formula & space group & case & method & remark & result \\
\hline
Mg3Sn(CO3)4 & R32 & holes & HSE06 with spin–orbit coupling & The holes are so heavy that they may hop rather than move in bands, which the calculation assumes & peak relaxation-time-normalized power factor at 300 K 12 ×10¹⁰ W/(m K² s); peak relaxation-time-normalized power factor at 600 K 15 ×10¹⁰ W/(m K² s); peak relaxation-time-normalized power factor at 900 K 14 ×10¹⁰ W/(m K² s) \\
CuTi$_{3}$V$_{2}$(PO$_{4}$)$_{6}$ & P1 & - & r2SCAN+U & - & net magnetic moment μ 0.1 Bohr magnetons per atom \\
hexagonal GST124 & - & - & r2SCAN+rVV10 & - & average Ge Bader charge 0.44 e; average Sb Bader charge 0.59 e; average Te Bader charge -0.41 e \\
HfTiRhIr & F-43m & - & DFT-r2SCAN & - & Hf 5d projected DOS at the Fermi level (states/eV per Hf atom) 0.60; Ti 3d projected DOS at the Fermi level (states/eV per Ti atom) 1.53; Rh 4d projected DOS at the Fermi level (states/eV per Rh atom) 1.00; Ir 5d projected DOS at the Fermi level (states/eV per Ir atom) 0.57 \\
benjaminite Ag$_{3}$Bi$_{7}$S$_{12}$ & - & - & r2SCAN shifted to the HSE06 gap & - & refractive index extrapolated to infinite wavelength 3.53; high-frequency dielectric constant 12.5; n at 589 nm 4.57; long-wavelength birefringence 0.215; birefringence Δn at 589 nm 0.609; energy at which direct absorption first reaches 1 per micrometre 1.64 eV \\
Sr$_{2}$TaN$_{3}$ & C2/c & H$_{i}$ center & DFT-HSE06 & - & transition level (1+/1−) above E$_{v}$ 2.32 eV; transition level (1+/1−) below E$_{c}$ 1.19 eV \\
Mg3Zn3S4Te2 & P3m1 & - & WC & - & enthalpy of formation -0.8 eV/atom \\
Ti3Ni4Zn & R-3m & - & DFT-r2SCAN & - & DOS at the Fermi level 0.81 per eV per atom \\
Cs2TlVSe4 & I-42m & -0.75% uniaxial strain along [110] & DFT-PBEsol & - & lowest zone-centre optic mode frequency (negative when imaginary) 31.56 cm-1 \\
LiCuBe$_{7}$ & I4$_{1}$md & spin-orbit: if heavy & phonons alone in r2SCAN, at 300 K & - & intrinsic (phonon-limited) resistivity ρ at 300 K 9.43 μΩ cm; electronic mean free path ℓ at T = 300 K from r²SCAN, with any spin–orbit coupling correction included 19.9 nm \\
Y3CoGe7 & Amm2 & - & DFT-r2SCAN & - & enthalpy of formation -0.6 eV/atom \\
SrGaPO & P6$_{3}$mc & - & DFT-r2SCAN & - & high-frequency dielectric constant 6.24; lattice contribution to the static dielectric constant 5.24; real part of the refractive index 2.50; refractive index anisotropy (Δn) 0.517; sub-bandgap reflectance 0.183; electronic polarizability 11.9 Å³ per formula unit \\
Zn$_{5}$SeS$_{4}$ & I-4m2 & V$_{S}$ center, crystallographic site 4f, (x, y, z) = (0, 0.5, 0.65) & r2SCAN with HSE06 band edges & - & emission bandwidth at 300 K for hole capture by a center of charge +1 0.56 eV \\
ScNbP & Pnma & - & DFT-r2SCAN & - & cell volume per atom 17 Å³/atom \\
Ti3O5(SeO3) & P1 & - & DFT-r2SCAN & - & effective hole mass 19° away from the [110] direction 2.0 m₀; effective hole mass 26° away from the [1−10] direction 4.5 m₀; effective hole mass 20° away from the [10−1] direction 6.1 m₀ \\
hexagonal PtSb(10-10)/orthorhombic perovskite NaMgF$_{3}$(010) interface & - & - & r2SCAN+rVV10 with HSE06 band edges & this method failed a lab check: a barrier's change between two metals on one substrate & electron barrier height 4.19 eV; hole barrier height 5.42 eV \\